LAK predicts that ZrHfO4 (R-3m) has a cell volume (hexagonal axes) of 199.5 Å³ and a number of atoms in the cell of 18.
PBE+D3(BJ) gives ZnSn3O4 (P4mm) a cell volume of 137.6 Å³ and a number of formula units Z of 1.
PBEsol predicts that ZrNbGe4 (F222) has a cell volume of 400.8 Å³ and a number of atoms in the cell of 24.
r2SCAN gives Pb2ScBiO6 (Fm-3m) a cell volume (Z = 4) of 569.2 Å³.
r2SCAN gives Ti3NbC (C2/m) a cell volume of 298.4 Å³, a number of atoms in the cell of 20 and a volume per atom of 14.92 Å³.
r2SCAN gives AlZrSiN (P63mc) a cell volume of 108.1 Å³ and a number of atoms in the cell of 8.
r2SCAN+rVV10 gives Mg3Zn11O14 (P3) a cell volume of 327.9 Å³ and a number of formula units Z of 1.
r2SCAN gives KNiCr4S8 (C2/m) a cell volume of 507.6 Å³, a number of atoms in the cell of 28 and a volume per atom of 18.13 Å³.
WC predicts that MoSi2-type FeAl2 (I4/mmm) has a cell volume (Z = 2) of 75.47 Å³.
MACE-MPA-0 (machine-learned potential) gives In3Al2As4Bi (R3m) a cell volume (hexagonal axes, Z = 3) of 858.5 Å³.
PBEsol predicts that Co3RhAg2Cu2 (P1) has a cell volume (8 atoms) of 101.9 Å³ and a volume per atom of 12.74 Å³.
PET-MAD-S 1.6 (machine-learned potential) gives Pt2PbGe2 (P63/mmc) a cell volume (10 atoms) of 197.9 Å³ and a volume per atom of 19.79 Å³.
r2SCAN predicts that La2AgSn8 (P4/mmm) has a cell volume of 301.7 Å³ and a number of formula units Z of 1.
r2SCAN gives KCuTiS3 (C2/m) a cell volume of 518.2 Å³ and a number of formula units Z of 4.
WC predicts that moncheite (PtTe2) has a cell volume (3 atoms) of 73.27 Å³ and a volume per atom of 24.42 Å³.
SevenNet-l3i5 (machine-learned potential) predicts that Nb2RuMo4 (R3m) has a cell volume (hexagonal axes) of 339.5 Å³ and a number of atoms in the cell of 21.
r2SCAN+rVV10 predicts that AgPo2I (P21/c) has a cell volume of 560.8 Å³, a number of atoms in the cell of 16 and a volume per atom of 35.05 Å³.
r2SCAN predicts that SrNi3Ir2Sb3 (Cmcm) has a cell volume (36 atoms) of 681.8 Å³ and a volume per atom of 18.94 Å³.
r2SCAN+rVV10 gives Ca2Fe2P2CN (Imma) a cell volume (Z = 4) of 444.5 Å³.
LDA gives rock-salt NiO (remark: not the ground state; doubtful) a cell volume of 66.39 Å³ and a number of atoms in the cell of 8.
r2SCAN predicts that Rb2AgCuF6 (I4/mmm) has a cell volume of 303.2 Å³ and a number of atoms in the cell of 20.
rVV10 gives Ag6Cu3Al2Sn4 (C2/m) a cell volume (30 atoms) of 603.4 Å³.
r2SCAN+rVV10 predicts that Co3Al (Fm-3m) has a cell volume (Z = 4) of 179.4 Å³.
r2SCAN+rVV10 gives FeSi-type PtAl a cell volume of 115.2 Å³ and a number of formula units Z of 4.